Calculated properties

With MS1, we obtain for Ta2CO (space group P3m1) a cell volume of 54.23 Å³ and a number of atoms in the cell of 4. Calculations on YN2 (space group C2/c) with PBEsol yield a unit cell volume (12 atoms) of 147.0 Å³ and a volume per atom of 12.25 Å³.